Q: What does r2SCAN give for Y2CoNiSn4 (Pm)?
A: The conventional cell volume is 176.3 Å³ and the number of atoms in the cell is 8.

Task: estimate the r2SCAN+rVV10 result for LuHCl2 (R3m, No. 160).
Answer: conventional cell volume (hexagonal axes, 12 atoms) 220.4 Å³

Task: estimate the r2SCAN+rVV10 result for AlBNSb (P3m1, No. 156).
Answer: conventional cell volume 168.8 Å³ and number of formula units Z 3

Q: What does PBEsol give for Sn2Cu5Te7 (C2, No. 5)?
A: The conventional cell volume is 764.6 Å³ and the number of atoms in the cell is 28.

Task: estimate the r2SCAN result for B-V2O5.
Answer: conventional cell volume (28 atoms) 285.6 Å³

Task: estimate the r2SCAN+rVV10 result for Ge (P2/m).
Answer: conventional cell volume 1227 Å³ and number of atoms in the cell 54

Q: What does r2SCAN give for Ag2AuBi (P4/mmm)?
A: The conventional cell volume is 81.68 Å³ and the number of atoms in the cell is 4.

Q: What does r2SCAN+rVV10 give for BaAgSb (P63/mmc, No. 194)?
A: The conventional cell volume (Z = 2) is 186.9 Å³.